Calculated properties

Q: What does r2SCAN meta-GGA give for L12 Ni3Ge (Pm-3m)?
A: The λ is 0.12, the relative contribution of the three lowest phonon branches to λ is 50 %, the T_c is 0.00 K, the superconducting Tc from anisotropic theory is 0.00 K, the phonon-enhanced Sommerfeld coefficient is 6.7 mJ/(K² mol of formula units) and the density of states at the Fermi level for both spins is 0.63 per eV per atom.